crystal  space group  method  result
ZnPbBiSb  Cc, No. 9  SG4  unit cell volume 535.6 Å³; number of atoms in the cell 16; volume per atom 33.48 Å³
FrK2AgAu2As2  C2/m  PET-MAD-S 1.6+D3(BJ) (machine-learned potential)  unit-cell volume (Z = 2) 461.9 Å³
Heusler Co2MnGa  Fm-3m, No. 225  PBEsol  cell volume V 178.7 Å³; number of atoms in the cell 16; volume per atom 11.17 Å³
WSSe  Pm, No. 6  rev-vdW-DF2  volume of the unit cell 231.8 Å³; number of atoms in the cell 12; volume per atom 19.32 Å³
ScPbS2  P4/mmm  LDA  cell volume (Z = 1) 83.79 Å³
RbAuC2  P4/mmm, No. 123  AM05  unit cell volume 107.8 Å³; number of atoms in the cell 4
CsScGeBr6  P312  PBEsol  unit cell volume 341.4 Å³; number of atoms in the cell 9; volume per atom 37.93 Å³
HfZrZn2  P4/mmm  PET-OMAD-S (machine-learned potential)  volume of the unit cell 70.40 Å³; number of formula units Z 1
SnSiGe2  Pm, No. 6  PET-OMAD-S (machine-learned potential)  conventional cell volume 198.5 Å³; number of atoms in the cell 8; volume per atom 24.81 Å³
Y2CoGe6  Amm2, No. 38  r2SCAN  unit cell volume (Z = 2) 344.7 Å³; volume per atom 19.15 Å³
ScBr4  C2/m, No. 12  r2SCAN+rVV10  unit cell volume (20 atoms) 714.6 Å³
iron palladium  R-3m, No. 166  SevenNet-l3i5 (machine-learned potential)  volume of the conventional unit cell (hexagonal axes) 84.60 Å³; number of atoms in the cell 6; volume per atom 14.10 Å³
V3W2  R-3m, No. 166  PET-OMAD-S (machine-learned potential)  unit cell volume (hexagonal axes, 15 atoms) 210.4 Å³; volume per atom 14.03 Å³
Ni3Cu3Ga2  Pmmm, No. 47  MACE-MPA-0 (machine-learned potential)  unit-cell volume (Z = 1) 96.01 Å³; volume per atom 12.00 Å³
HfMnB  P-62m  MACE-MPA-0 (machine-learned potential)  cell volume (Z = 3) 108.3 Å³
Ca2Cl3F  Pmn21  PET-MAD-S 1.6 (machine-learned potential)  cell volume (12 atoms) 256.6 Å³